Computed values

C$_{12}$H$_{14}$CdN$_{4}$O$_{6}$ in P$\bar{1}$ by r²SCAN+rVV10 -> mean Bader basin volume (Cd) 15.5 Å³, mean Bader basin volume (C) 8.4 Å³, mean Bader basin volume (O) 17.6 Å³, mean Bader basin volume (N) 14.1 Å³, mean Bader basin volume (H) 4.9 Å³
NiRuRh in Imm2 by r²SCAN -> mean Bader basin volume (Ni) 10.3 Å³, mean Bader basin volume (Ru) 13.6 Å³, mean Bader basin volume (Rh) 13.9 Å³
Y$_{4}$CI$_{5}$ in C2/m by r²SCAN+rVV10 -> mean Bader basin volume (Y) 17.0 Å³, mean Bader basin volume (C) 22.9 Å³, mean Bader basin volume (I) 42.6 Å³
TiNb$_{3}$C$_{4}$ in Cmmm by r²SCAN -> mean Bader basin volume (Ti) 8.0 Å³, mean Bader basin volume (Nb) 10.7 Å³, mean Bader basin volume (C) 11.9 Å³
Nb3V8In in P3m1 by r²SCAN -> mean Bader basin volume (Nb) 17.2 Å³, mean Bader basin volume (V) 13.8 Å³, mean Bader basin volume (In) 20.5 Å³
Ce$_{2}$H$_{2}$TeSe in P$\bar{3}$m1 by r²SCAN -> mean Bader basin volume (Ce) 20.2 Å³, mean Bader basin volume (H) 8.6 Å³, mean Bader basin volume (Te) 36.1 Å³, mean Bader basin volume (Se) 30.0 Å³
CH$_{4}$O$_{7}$P$_{2}$Pu in P$\bar{1}$ by r²SCAN+rVV10 -> mean Bader basin volume (Pu) 15.9 Å³, mean Bader basin volume (H) 3.7 Å³, mean Bader basin volume (C) 12.3 Å³, mean Bader basin volume (P) 3.4 Å³, mean Bader basin volume (O) 15.8 Å³
YCoGa in C2/m by r²SCAN -> mean Bader basin volume (Y) 16.6 Å³, mean Bader basin volume (Co) 17.5 Å³, mean Bader basin volume (Ga) 22.2 Å³
La$_{4}$ZnAl$_{2}$ in R$\bar{3}$m by r²SCAN -> mean Bader basin volume (La) 28.8 Å³, mean Bader basin volume (Zn) 25.3 Å³, mean Bader basin volume (Al) 36.4 Å³
cobalt(II) metavanadate in C2/c by r²SCAN+U -> mean Bader basin volume (Co) 9.2 Å³, mean Bader basin volume (V) 7.4 Å³, mean Bader basin volume (O) 15.7 Å³
C$_{6}$H$_{14}$Ge$_{3}$N$_{2}$O$_{6}$ in P2$_{1}$2$_{1}$2 by r²SCAN+rVV10 -> mean Bader basin volume (N) 11.4 Å³, mean Bader basin volume (H) 5.8 Å³, mean Bader basin volume (Ge) 7.2 Å³, mean Bader basin volume (C) 7.6 Å³, mean Bader basin volume (O) 15.5 Å³
defect stannite zinc gallium sulfide by r²SCAN -> mean Bader basin volume (Zn) 13.1 Å³, mean Bader basin volume (Ga) 12.5 Å³, mean Bader basin volume (S) 26.9 Å³